First-principles data

Q: What does r2SCAN give for Ba₂SiGeO₆ (Fm3̄m, cubic)?
A: The birefringence (extraordinary less ordinary index) is 0.000.